{"compound": "C2/m In2Si2O7(110) on F-43m AlP(110)", "method": "r2SCAN+rVV10 with HSE06 band edges", "hole barrier from In2Si2O7 into AlP [eV]": -3.04, "electron barrier from AlP into In2Si2O7 [eV]": -0.53}
{"compound": "tetragonal MnO2(100)/cubic Ge(100) heterointerface", "method": "r2SCAN+rVV10 with HSE06 band edges", "hole barrier from MnO2 into Ge [eV]": -1.79, "electron barrier from Ge into MnO2 [eV]": -0.69}
{"compound": "R3m MoS2(0001) on Pm-3m SrTiO3(100)", "method": "r2SCAN+rVV10 with HSE06 band edges", "hole barrier from MoS2 into SrTiO3 [eV]": 1.16, "electron barrier from SrTiO3 into MoS2 [eV]": -0.765}
{"compound": "orthorhombic Sb2Se3(100)/cubic Ge(110) heterointerface", "method": "r2SCAN+rVV10 with HSE06 band edges", "hole barrier from Sb2Se3 into Ge [eV]": -1.15, "electron barrier from Ge into Sb2Se3 [eV]": -0.482}
{"compound": "cubic ZnSe(110)/orthorhombic CaNb2O6(100) heterointerface", "method": "r2SCAN+rVV10 with HSE06 band edges", "hole barrier from ZnSe into CaNb2O6 [eV]": 1.82, "electron barrier from CaNb2O6 into ZnSe [eV]": -1.12}
{"compound": "tetragonal InGaSb2(100) [zincblende (110)]/tetragonal AgInS2(101) heterointerface", "method": "r2SCAN+rVV10 with HSE06 band edges", "hole barrier from InGaSb2 into AgInS2 [eV]": 1.18, "electron barrier from AgInS2 into InGaSb2 [eV]": -0.16}
{"compound": "cubic Li2S(110)/cubic AlP(110) heterointerface", "method": "r2SCAN+rVV10 with HSE06 band edges", "hole barrier from Li2S into AlP [eV]": -1.42, "electron barrier from AlP into Li2S [eV]": 0.640}
{"compound": "monoclinic Nb2O5(001)/orthorhombic Ag2GeS3(100) heterointerface", "method": "r2SCAN+rVV10 with HSE06 band edges", "hole barrier from Nb2O5 into Ag2GeS3 [eV]": -2.67, "electron barrier from Ag2GeS3 into Nb2O5 [eV]": -0.19}
{"compound": "orthorhombic NdScO3(101)/tetragonal BaTe3(001) heterointerface", "method": "r2SCAN+rVV10 with HSE06 band edges", "remark": "4f levels left out", "hole barrier from NdScO3 into BaTe3 [eV]": -1.75, "electron barrier from BaTe3 into NdScO3 [eV]": 2.98}
{"compound": "rhombohedral MgCN2(01-12)/orthorhombic SrCaSn(100) heterointerface", "method": "r2SCAN+rVV10 with HSE06 band edges", "hole barrier from MgCN2 into SrCaSn [eV]": -3.73, "electron barrier from SrCaSn into MgCN2 [eV]": 0.681}
{"compound": "tetragonal BaS3(001)/cubic BaTe(100) heterointerface", "method": "r2SCAN+rVV10 with HSE06 band edges", "hole barrier from BaS3 into BaTe [eV]": -1.65, "electron barrier from BaTe into BaS3 [eV]": -1.25}
{"compound": "tetragonal BAsO4(100)/tetragonal Sr4P2O(001) heterointerface", "method": "r2SCAN+rVV10 with HSE06 band edges", "hole barrier from BAsO4 into Sr4P2O [eV]": -4.46, "electron barrier from Sr4P2O into BAsO4 [eV]": 0.38}
{"compound": "Cmcm AgCuS(010) on Fdd2 Sr3P4(100)", "method": "r2SCAN+rVV10 with HSE06 band edges", "hole barrier from AgCuS into Sr3P4 [eV]": 0.28, "electron barrier from Sr3P4 into AgCuS [eV]": -0.09}
{"compound": "cubic HfO2(111)/trigonal Li2CeP2(0001) heterointerface", "method": "r2SCAN+rVV10 with HSE06 band edges", "hole barrier from HfO2 into Li2CeP2 [eV]": -3.51, "electron barrier from Li2CeP2 into HfO2 [eV]": 0.48}
{"compound": "Fm-3m Na2Se(111) on P-3m1 MgI2(0001)", "method": "r2SCAN+rVV10 with HSE06 band edges", "hole barrier from Na2Se into MgI2 [eV]": 2.17, "electron barrier from MgI2 into Na2Se [eV]": 0.979}
{"compound": "rhombohedral MgCN2(01-12)/tetragonal AgLaOS(102) heterointerface", "method": "r2SCAN+rVV10 with HSE06 band edges", "hole barrier from MgCN2 into AgLaOS [eV]": -1.26, "electron barrier from AgLaOS into MgCN2 [eV]": 1.37}